Q: What does r2SCAN give for AcAmN2 in R-3m?
A: The size of the spin moment per americium atom with spin-orbit interaction included is 5.34 μ_B, the size of the spin moment per nitrogen atom with spin-orbit interaction included is 0.23 μ_B and the net spin magnetisation including spin-orbit coupling is 5.77 μB per formula unit.

Task: estimate the r2SCAN result for CoRhIrPt in #99.
Answer: size of the spin moment per cobalt atom with spin-orbit interaction included 2.04 μ_B, size of the spin moment per rhodium atom with spin-orbit interaction included 0.40 μ_B, size of the spin moment per iridium atom with spin-orbit interaction included 0.18 μ_B and size of the spin moment per platinum atom with spin-orbit interaction included 0.33 μ_B

Task: estimate the r2SCAN result for MnPt3 in P63/mmc.
Answer: size of the spin moment per manganese atom with spin-orbit interaction included 4.07 μ_B, size of the spin moment per platinum atom with spin-orbit interaction included 0.22 μ_B and net spin magnetisation including spin-orbit coupling 4.71 μB per formula unit

Task: estimate the r2SCAN+U result for In3UI2Br6 in #12.
Answer: size of the spin moment per uranium atom with spin-orbit interaction included 2.57 μ_B

Q: What does r2SCAN+rVV10 give for Tl5PaTe4 in #12?
A: The size of the spin moment per protactinium atom with spin-orbit interaction included is 0.97 μ_B.

Q: What does r2SCAN give for TlNpF5 in #71?
A: The size of the spin moment per neptunium atom with spin-orbit interaction included is 2.41 μ_B.

Q: What does r2SCAN+U+rVV10 give for TlAgCoBr4 in #82?
A: The size of the spin moment per cobalt atom with spin-orbit interaction included is 2.62 μ_B and the net spin magnetisation including spin-orbit coupling is 3.00 μB per formula unit.

Q: What does r2SCAN+U give for Tl3NiMn2F9 in #164?
A: The size of the spin moment per nickel atom with spin-orbit interaction included is 1.74 μ_B and the size of the spin moment per manganese atom with spin-orbit interaction included is 4.25 μ_B.

Q: What does r2SCAN+U give for Li3BiMnO6 in C2?
A: The size of the spin moment per manganese atom with spin-orbit interaction included is 2.62 μ_B.

Q: What does r2SCAN give for Y3CoAu in #12?
A: The size of the spin moment per cobalt atom with spin-orbit interaction included is 0.96 μ_B.

Task: estimate the r2SCAN result for Ni5Pt4 in I4/mmm.
Answer: size of the spin moment per nickel atom with spin-orbit interaction included 0.97 μ_B, size of the spin moment per platinum atom with spin-orbit interaction included 0.34 μ_B and net spin magnetisation including spin-orbit coupling 5.85 μB per formula unit

Q: What does r2SCAN give for TiTa3Nb4 in #123?
A: The size of the spin moment per titanium atom with spin-orbit interaction included is 0.57 μ_B and the net spin magnetisation including spin-orbit coupling is 1.16 μB per formula unit.

Q: What does r2SCAN give for PbCmV2O8 in #119?
A: The Cm-site μ_spin magnitude (incl. SO coupling) is 6.09 μ_B and the net spin magnetisation including spin-orbit coupling is 5.89 μB per formula unit.

Task: estimate the r2SCAN+rVV10 result for LiAgUTe3 in #63.
Answer: size of the spin moment per uranium atom with spin-orbit interaction included 2.06 μ_B

Q: What does r2SCAN+U give for RbPuCl5 in #15?
A: The size of the spin moment per plutonium atom with spin-orbit interaction included is 3.65 μ_B and the net spin magnetisation including spin-orbit coupling is 3.85 μB per formula unit.

Task: estimate the r2SCAN+U result for KW3Cl9 in #162.
Answer: size of the spin moment per tungsten atom with spin-orbit interaction included 1.52 μ_B

Task: estimate the r2SCAN+rVV10 result for FrCuUSe3 in #63.
Answer: size of the spin moment per uranium atom with spin-orbit interaction included 1.88 μ_B and net spin magnetisation including spin-orbit coupling 1.90 μB per formula unit

Task: estimate the r2SCAN result for CsPu2F6 in C2/m.
Answer: size of the spin moment per plutonium atom with spin-orbit interaction included 4.59 μ_B and net spin magnetisation including spin-orbit coupling 10.70 μB per formula unit

Task: estimate the r2SCAN result for Na2CaPuF8 in #119.
Answer: size of the spin moment per plutonium atom with spin-orbit interaction included 3.44 μ_B and net spin magnetisation including spin-orbit coupling 3.85 μB per formula unit

Q: What does r2SCAN+U give for KMgUBr6 in #163?
A: The size of the spin moment per uranium atom with spin-orbit interaction included is 2.68 μ_B and the net spin magnetisation including spin-orbit coupling is 2.90 μB per formula unit.

Q: What does r2SCAN+rVV10 give for CsAcMnSe3 in #63?
A: The size of the spin moment per manganese atom with spin-orbit interaction included is 4.20 μ_B.

Q: What does r2SCAN give for Mg4MoPt15 in #123?
A: The size of the spin moment per molybdenum atom with spin-orbit interaction included is 0.42 μ_B.

Q: What does r2SCAN+U+rVV10 give for FrKMnCl4 in #11?
A: The size of the spin moment per manganese atom with spin-orbit interaction included is 4.27 μ_B.

Task: estimate the r2SCAN result for Sc5Ni2Au in I4/mcm.
Answer: size of the spin moment per scandium atom with spin-orbit interaction included 0.08 μ_B and net spin magnetisation including spin-orbit coupling 0.87 μB per formula unit

Task: estimate the r2SCAN result for GdSb5O12 in R-3m.
Answer: size of the spin moment per gadolinium atom with spin-orbit interaction included 6.92 μ_B and net spin magnetisation including spin-orbit coupling 6.97 μB per formula unit

Task: estimate the r2SCAN result for CeFeSb2 in #12.
Answer: size of the spin moment per cerium atom with spin-orbit interaction included 0.86 μ_B, size of the spin moment per iron atom with spin-orbit interaction included 3.09 μ_B and net spin magnetisation including spin-orbit coupling 2.21 μB per formula unit

Q: What does r2SCAN give for Rh3Pt7 in #12?
A: The size of the spin moment per platinum atom with spin-orbit interaction included is 0.28 μ_B and the net spin magnetisation including spin-orbit coupling is 3.74 μB per formula unit.

Task: estimate the r2SCAN result for Ni2Ir in #63.
Answer: size of the spin moment per iridium atom with spin-orbit interaction included 0.42 μ_B and net spin magnetisation including spin-orbit coupling 1.55 μB per formula unit

Q: What does r2SCAN+rVV10 give for CsLiNpBr6 in #163?
A: The size of the spin moment per neptunium atom with spin-orbit interaction included is 2.82 μ_B.

Q: What does r2SCAN give for WCoRu in Ima2?
A: The size of the spin moment per cobalt atom with spin-orbit interaction included is 0.46 μ_B, the size of the spin moment per ruthenium atom with spin-orbit interaction included is 0.15 μ_B and the net spin magnetisation including spin-orbit coupling is 0.52 μB per formula unit.

Q: What does r2SCAN give for RbSr2PuO5 in Immm?
A: The size of the spin moment per plutonium atom with spin-orbit interaction included is 2.61 μ_B.

Task: estimate the r2SCAN+U result for TlNiTc2O8 in #12.
Answer: size of the spin moment per nickel atom with spin-orbit interaction included 1.62 μ_B, size of the spin moment per technetium atom with spin-orbit interaction included 0.18 μ_B and net spin magnetisation including spin-orbit coupling 1.00 μB per formula unit